First-principles data

At the r2SCAN level, trigonal CNTi4W2 (No. 164) shows a cell volume (8 atoms) of 106.6 Å³.
According to r2SCAN, orthorhombic CFe2GeLa (No. 63) has a cell volume of 319.2 Å³, a number of atoms in the cell of 20 and a volume per atom of 15.96 Å³.
According to PET-OMat-S (machine-learned potential), orthorhombic Cl3Cs2FH2 (No. 42) has a cell volume of 944.7 Å³ and a number of formula units Z of 4.
According to PET-OMAD-S (machine-learned potential), cubic CdGaIrRh (No. 216) has a cell volume of 237.2 Å³, a number of atoms in the cell of 16 and a volume per atom of 14.83 Å³.
According to r2SCAN+SOC, BaSrPt2Pb6 (Amm2) has a cell volume of 590.3 Å³ and a number of formula units Z of 2.
At the PET-OMAD-S (machine-learned potential) level, BiSb (F-43m) shows a cell volume (8 atoms) of 345.2 Å³.
At the PET-MAD-S 1.6 (machine-learned potential) level, monoclinic Hf2Si4TiZr (No. 6) shows a cell volume of 133.0 Å³, a number of formula units Z of 1 and a volume per atom of 16.63 Å³.
At the HSE06 level, orthorhombic In2Mn3Ti6Tl (No. 65) shows a cell volume of 381.1 Å³ and a number of atoms in the cell of 24.
According to PBE, CdZnSeTe (I-4m2) has a cell volume of 948.1 Å³ and a number of formula units Z of 8.
At the r2SCAN level, orthorhombic CoNiSn8 (No. 21) shows a cell volume of 454.9 Å³ and a number of atoms in the cell of 20.
At the PET-OMat-S (machine-learned potential) level, orthorhombic CoFe2Pt (No. 47) shows a cell volume of 50.99 Å³ and a number of formula units Z of 1.
At the PBE level, rhombohedral CdHg3Se8Zn4 (No. 160) shows a cell volume (hexagonal axes, 48 atoms) of 1289 Å³.
At the r2SCAN level, tetragonal InMg6Sn (No. 123) shows a cell volume of 177.4 Å³ and a number of formula units Z of 1.
According to PBE, hcp Cu has a cell volume (2 atoms) of 24.02 Å³.
According to SevenNet-0 (machine-learned potential), hexagonal Al2Fe3Ge (No. 194) has a cell volume (Z = 2) of 155.6 Å³.
According to GFN1-xTB (tight binding), tetragonal Ga3InN4 (No. 115) has a cell volume of 110.9 Å³ and a number of atoms in the cell of 8.
According to Hartree-Fock, trigonal HgS7SeZn7 (No. 156) has a cell volume of 366.5 Å³ and a number of formula units Z of 1.
According to r2SCAN, hexagonal Ru3SiY2 (No. 194) has a cell volume (Z = 2) of 209.2 Å³.
At the r2SCAN level, trigonal Cd5HgS6 (No. 156) shows a cell volume of 306.1 Å³ and a number of formula units Z of 1.
According to r2SCAN, elpasolite Cl6Cs2LaLi has a cell volume (Z = 4) of 1234 Å³.
At the MEAM (force field) level, monoclinic Co3MnNi2 (No. 12) shows a cell volume of 133.9 Å³ and a number of formula units Z of 2.
According to PBEsol, cubic Li6LuSe8 (No. 225) has a cell volume of 1712 Å³ and a number of atoms in the cell of 60.
At the PBE level, cubic CoCu2Ru (No. 225) shows a cell volume (Z = 4) of 199.3 Å³.
According to CHGNet 0.3.0 (machine-learned potential), rhombohedral Cd5STe4 (No. 160) has a cell volume (hexagonal axes) of 1023 Å³ and a number of formula units Z of 3.